VHf2CN2 in Imm2 was studied in DFT (PBEsol) (remark: not the ground state; doubtful), where its unit cell volume equals 129.3 Å³ and its number of formula units Z equals 2. GaInPd2ScLa in P2/m was studied in SevenNet-0 (machine-learned potential), where its unit cell volume (Z = 2) equals 260.1 Å³. Ta3OsRu2Fe3Zn3 in Imm2 was studied in PET-OMat-S (machine-learned potential), where its unit cell volume equals 338.5 Å³ and its number of formula units Z equals 2. GeSi2 in C2/m was studied in GFN1-xTB (tight binding), where its unit cell volume (12 atoms) equals 273.0 Å³. Within DFT-LDA, Ti2SnZrTe8 in C2/m is found to have a unit cell volume (Z = 2) of 674.1 Å³ and a volume per atom of 28.09 Å³. Within r2SCAN meta-GGA, SnGe in Imm2 is found to have a unit cell volume of 346.0 Å³ and a number of formula units Z of 6. La2MgO4 in I4/mmm was studied in r2SCAN meta-GGA, where its unit cell volume (Z = 2) equals 189.2 Å³. Within r2SCAN meta-GGA, OsSc in Pm-3m is found to have a unit cell volume (Z = 1) of 32.92 Å³. NiPtCo2Cu2 in P4/mmm was studied in OFR2, where its unit cell volume (Z = 1) equals 70.02 Å³. Within r2SCAN meta-GGA, AlGaLaN3 in Cc is found to have a unit cell volume of 325.7 Å³ and a number of formula units Z of 4. NiCoW2 in I4/mmm was studied in r2SCAN meta-GGA (remark: doubtful), where its unit cell volume equals 105.0 Å³, its number of formula units Z equals 2 and its volume per atom equals 13.13 Å³. orthorhombic ZnSiN2 in Pna2_1 was studied in r2SCANh, where its unit cell volume (16 atoms) equals 163.5 Å³ and its volume per atom equals 10.22 Å³. Rb2SnCd2Te4 in C2/m was studied in PET-OMat-S (machine-learned potential), where its unit cell volume (18 atoms) equals 683.2 Å³. TaSr2O3N in Immm was studied in r2SCAN+rVV10, where its unit cell volume (14 atoms) equals 203.8 Å³. FeCoPt in I4mm was studied in DFT (PBE), where its unit cell volume (Z = 2) equals 78.01 Å³ and its volume per atom equals 13.00 Å³. Within DFT (PBEsol), Cu2Ni3Co in P-3m1 is found to have a unit cell volume of 128.3 Å³ and a number of atoms in the cell of 12.